First-principles data

triclinic NaLi2TiBr6 (space group P1) by r2SCAN+U+rVV10 => VB effective density of states at 300 K 1.7e+20 cm^-3, ΔE to next VB (same spin) 0.93 eV, energy distance to the opposite-spin VBM 1.00 eV
Pnma GeS(100) on Immm LiC(011) by r2SCAN+rVV10 with HSE06 band edges => band offset VBM(GeS) − VBM(LiC) 1.99 eV, band offset CBM(GeS) − CBM(LiC) -0.96 eV
U4Os7Si6 (space group Im-3m) by r2SCAN => maximum local moment m_max 1.45 μB, absolute spin polarisation at the Fermi level 5 %
tetragonal NbP (103)/hexagonal CdSe (10-10) interface by r2SCAN+rVV10 (remark: this method failed a lab check: work of separation) => work of separation 0.67 J m⁻²
tetragonal Mo3P (space group I-42m) by r2SCAN => unscreened Drude plasma energy 2.64 eV, lowest principal unscreened plasma frequency 2.44 eV, plasmonic figure of merit −ε′/ε″ at 633 nm 0.05, solar absorptance α_s (opaque) 35 %, visible light transmittance of a 10 nm film 13 %, average interband ε₂ between 800 and 2500 nm 66
cubic Mg4Rh7Sb6 (space group Im-3m) by r2SCAN => plasma energy ħω_p 2.44 eV, r.m.s. Fermi speed 3.78 ×10⁵ m/s, ρλ 34.0 ×10⁻¹⁶ Ω m²
monoclinic GeAsP (space group P2_1) by r2SCAN+rVV10 shifted to the HSE06 gap => computed onset energy in excess of the band gap E_g 0.47 eV, direct absorption edge (α = 10 μm⁻¹) 2.24 eV, direct optical absorption coefficient α at λ = 589 nm 8.0 per μm, η_max of an ideal 0.5 μm thick solar cell (direct transitions only) 17.1 %
Ca (111)/W-terminated W2B (001) interface by r2SCAN+rVV10 => work of separation 2.34 J m⁻², adhesion work (no more than twice the surface energy of the metal) 1.12 J m⁻², wetting angle θ 0 deg, interfacial separation 2.62 Å
LiHSe (space group Cc), +1.6% uniaxial strain along [001] by HSE06 => computed direct gap E_g,dir 3.875 eV, strain energy per atom 0.379 meV per atom, uniaxial stress σ (positive in tension) 0.412 GPa
tetragonal Ba2ZrSe2S2 (space group I4/mmm), at 300 K by r2SCAN+rVV10 => third-order force as a percentage of the second-order force for classical thermal displacements 18, percentage contribution of four-phonon processes to the scattering of heat-carrying phonons 18, percentage of κ_lat carried by phonon coherences 11
rhombohedral Rh3Zn2Ge2 (space group R-3m) by r2SCAN => electron occupation of the 4d subshell per rhodium atom 8.5, mean energy of the filled rhodium 4d states measured from the Fermi level -2.81 eV, electron occupation of the 3d subshell per zinc atom 10, mean energy of the filled zinc 3d states measured from the Fermi level -7.18 eV, electron occupation of the 4s subshell per germanium atom 1.4, mean energy of the filled germanium 4s states measured from the Fermi level -9.57 eV
monoclinic Na3SmTb2S6 (space group C2/m) by r2SCAN shifted to the HSE06 gap => long-wavelength index of refraction 2.23, high-frequency relative permittivity 4.96, n(589 nm) 2.34, birefringence Δn at long wavelengths 0.119, Δn(589 nm) 0.148, Abbe number V_d 15
pyrochlore Bi2Sn2O7(100) slab (space group Fd-3m), outermost layer a half layer of Bi2Sn2, subsurface O by r2SCAN => height of occupied surface states above the valence-band maximum (VBM) 0.21 eV, offset of the empty surface band minimum below the bulk CBM 0.33 eV, direction-averaged surface stress (tensile positive) -2.7 N/m
orthorhombic YAuGa (space group Pnma) by r2SCAN => real part of the dielectric constant at a wavelength of 633 nm -1.9, imaginary dielectric function ε_2(633 nm) 15
monoclinic Na(C2H5O2N)(NO3) (space group Cc), mobile electrons by r2SCAN+SOC (remark: The electrons are so heavy that they may hop rather than move in bands, which the calculation assumes) => Seebeck coefficient S at T = 900 K and doping concentration 1e+18 cm⁻³ -776 μV K⁻¹, Seebeck coefficient S at T = 900 K and doping concentration 1e+19 cm⁻³ -578 μV K⁻¹, Seebeck coefficient S at T = 900 K and doping concentration 1e+20 cm⁻³ -379 μV K⁻¹, Seebeck coefficient S at T = 900 K and doping concentration 1e+21 cm⁻³ -177 μV K⁻¹
rhombohedral RaNiH6 (space group R-3m) by r2SCAN => average volume per atom 11.9 Å3/atom